DFT results

Formula & Space group & Case & observed & Method & Remark & Magnetic moment per atom [Bohr magnetons per atom] \\
\hline
orthorhombic vanadium disulfide & Fmm2 & - & - & r²SCAN+rVV10 & - & 0.00 \\
orthorhombic KCuTiTeSe$_2$ & Cmcm & - & - & r²SCAN+rVV10 & - & 0.00 \\
orthorhombic iron monoboride & Cmcm & +2.4% (001) biaxial strain & unstrained FeB (Pnma): saturation moment per atom = 0.56 μB (extrapolated to 0 K) & DFT-PBEsol & - & 0.66 \\
tetragonal CaPd$_2$Ga$_2$ & I4/mmm & - & - & DFT-PBEsol & - & 0.00 \\
Sn2Co4CuMn & P4/mmm, #123 & +1.5% biaxial strain in (001), no Poisson relaxation & - & DFT (LDA) & - & 0.64 \\
hexagonal ScZn$_3$ & P6$_3$/mmc & - & - & r²SCAN+rVV10 & - & 0.00 \\
trigonal KMnVCl$_6$ & P312 & - & - & r²SCAN+U+rVV10 & - & 0.78 \\
Cs2MnBr4 & I4/mmm & on the lattice of Cs2MnCl4 & - & r²SCAN+rVV10 & - & 0.71 \\
cubic WCo & Pm$\bar{3}$m & - & - & DFT (LDA) & not the ground state & 0.00 \\
monoclinic ordered Mg$_{0.25}$Zn$_{0.75}$O & Cm & - & - & DFT (r2SCAN) & - & 0.00 \\
orthorhombic VRuNiAu & Pmmm & cell parameters taken from VRuPtAu & - & WC & doubtful & 0.09 \\
rhombohedral RbPt$_4$O$_8$ & R$\bar{3}$m & - & - & DFT (r2SCAN) & - & 0.08 \\